We ran MACE-MPA-0 (machine-learned potential) on Y3ScO6 [Cmc21] and found that its unit-cell volume (Z = 4) is 555.4 Å³ and its volume per atom is 13.88 Å³.
When GeZr3O8 [I-42m] is calculated with PET-MAD-S 1.6+D3(BJ) (machine-learned potential), the unit-cell volume (Z = 2) is 261.8 Å³ and the volume per atom is 10.91 Å³.
When AsBrCa2 [No. 166] is calculated with r2SCAN+rVV10, the unit-cell volume (hexagonal axes, Z = 3) is 333.8 Å³.
When BaK2N8V4 [No. 99] is calculated with r²SCAN, the unit-cell volume (15 atoms) is 231.6 Å³.